Computed values

When Ge2Y2S5 (P-3m1) is calculated with r2SCAN+rVV10, the unit cell volume is 205.8 Å³ and the number of formula units Z is 1.
When Sr2NbTiO6 (P4/mmm) is calculated with SevenNet-l3i5 (machine-learned potential), the cell volume is 130.2 Å³ and the number of formula units Z is 1.
We ran hybrid DFT (HSE06) on Cs3Na2Cl5 (Immm) and found that its volume of the conventional unit cell is 652.8 Å³ and its number of formula units Z is 2.
We ran r2SCAN+rVV10 on Fr3TeS (P-6) and found that its conventional cell volume (Z = 2) is 474.7 Å³.
When palmierite-type Sr3V2O8 is calculated with PBE+U, the cell volume V (hexagonal axes, 39 atoms) is 574.5 Å³.
We ran DFT-PBEsol on Pt3NiGeSi3 (Pm) and found that its cell volume V (Z = 1) is 115.6 Å³.
When RbYbS2 (P63/mmc) is calculated with DFT (r2SCAN), the cell volume V is 209.8 Å³ and the number of atoms in the cell is 8.
We ran rev-vdW-DF2 on AlSb(BO3)2 (C2) and found that its conventional cell volume (Z = 2) is 259.8 Å³.
We ran MACE-MPA-0 (machine-learned potential) on VRhCoPt (Pmmm) and found that its unit cell volume (Z = 1) is 53.66 Å³.
When Rh3Se8 (R-3) is calculated with DFT (r2SCAN), the cell volume (hexagonal axes, Z = 3) is 654.4 Å³.
We ran SG4 on GeSi10C (P3m1) and found that its conventional cell volume is 220.8 Å³ and its number of formula units Z is 1.
We ran rVV10 on HfPt2S4Se2 (P-3m1) and found that its conventional cell volume is 194.7 Å³ and its number of formula units Z is 1.